DFT results

Crystal & Symmetry & System & Theory & Result \\
\hline
cubic perovskite BaBiO₃ & - & - & DFT-r2SCAN & smallest principal plasma frequency ħω_p 4.06 eV; ratio of the second-largest to the largest principal plasma energy 1; fraction of incident solar radiation absorbed by a flat surface 51 %; luminous transmittance in daylight (10 nm film) 96 %; −ε′/ε″ (633 nm) 0.00; reflectance R at λ = 633 nm 0.00 % \\
half-Heusler MnPtSn & F-43m & - & DFT-r2SCAN & smallest principal plasma frequency ħω_p 6.36 eV; ratio of the second-largest to the largest principal plasma energy 1; fraction of incident solar radiation absorbed by a flat surface 38 %; luminous transmittance in daylight (10 nm film) 49 %; −ε′/ε″ (633 nm) 0.11; reflectance R at λ = 633 nm 30 % \\
cubic Ba₇Bi₈O₂₄ & Pm3̄m & - & DFT-r2SCAN & smallest principal plasma frequency ħω_p 3.72 eV; ratio of the second-largest to the largest principal plasma energy 1; fraction of incident solar radiation absorbed by a flat surface 53 %; luminous transmittance in daylight (10 nm film) 90 %; −ε′/ε″ (633 nm) 0.00; reflectance R at λ = 633 nm 1 % \\
trigonal ScAl₂₀N₁₉ & P3m1 & - & DFT-r2SCAN & smallest principal plasma frequency ħω_p 0.00 eV; ratio of the second-largest to the largest principal plasma energy 1; fraction of incident solar radiation absorbed by a flat surface 74 %; −ε′/ε″ (555 nm) 0.00; reflectance R at λ = 555 nm 13 % \\
monoclinic Cu₂₄MgAl₇S₃₂ & Cm & - & DFT-r2SCAN & smallest principal plasma frequency ħω_p 2.01 eV; ratio of the second-largest to the largest principal plasma energy 0.99; fraction of incident solar radiation absorbed by a flat surface 50 %; luminous transmittance in daylight (200 nm film) 14 %; −ε′/ε″ (555 nm) 0.00; reflectance R at λ = 555 nm 4 % \\
tetragonal CaY₃O₂N₂ & I4/mmm & - & DFT-r2SCAN & smallest principal plasma frequency ħω_p 3.94 eV; ratio of the second-largest to the largest principal plasma energy 1; fraction of incident solar radiation absorbed by a flat surface 47 %; luminous transmittance in daylight (10 nm film) 96 %; −ε′/ε″ (633 nm) 0.54; reflectance R at λ = 633 nm 34 % \\
Cs2Rb4O & I4/mmm & - & DFT-r2SCAN & smallest principal plasma frequency ħω_p 1.50 eV; ratio of the second-largest to the largest principal plasma energy 1; fraction of incident solar radiation absorbed by a flat surface 51 %; luminous transmittance in daylight (10 nm film) 91 %; −ε′/ε″ (633 nm) 0.87; reflectance R at λ = 633 nm 45 % \\
tetragonal LiMg₄Cd₂Ga & I4/mcm & - & DFT-r2SCAN & smallest principal plasma frequency ħω_p 4.95 eV; ratio of the second-largest to the largest principal plasma energy 0.76 \\
tetragonal KWN₂ & P4/nmm & - & DFT-r2SCAN & smallest principal plasma frequency ħω_p 0.38 eV; ratio of the second-largest to the largest principal plasma energy 1; fraction of incident solar radiation absorbed by a flat surface 73 %; luminous transmittance in daylight (10 nm film) 68 %; −ε′/ε″ (633 nm) 0.00; reflectance R at λ = 633 nm 19 % \\
Li12Mg4Pd5Ge5Te3 & R3m & - & r²SCAN+rVV10 & smallest principal plasma frequency ħω_p 0.26 eV; ratio of the second-largest to the largest principal plasma energy 1; fraction of incident solar radiation absorbed by a flat surface 48 %; luminous transmittance in daylight (10 nm film) 84 %; −ε′/ε″ (633 nm) 0.00; reflectance R at λ = 633 nm 20 % \\
Cs14Rb4O7 & P-3 & wavelength: 633, thickness: 10 & DFT-r2SCAN & smallest principal plasma frequency ħω_p 0.42 eV; ratio of the second-largest to the largest principal plasma energy 1; spectral width of the transparent region above the lowest plasmon frequency 0.00 eV; reflectance R at λ = 633 nm 29 %; −ε′/ε″ (633 nm) 0.21; CIELAB lightness 50 \\
trigonal Ca₂YS₃ & P3̄m1 & - & r²SCAN+rVV10 & smallest principal plasma frequency ħω_p 1.63 eV; ratio of the second-largest to the largest principal plasma energy 1; fraction of incident solar radiation absorbed by a flat surface 58 %; luminous transmittance in daylight (10 nm film) 93 %; −ε′/ε″ (1550 nm) 2.86; reflectance R at λ = 1550 nm 74 % \\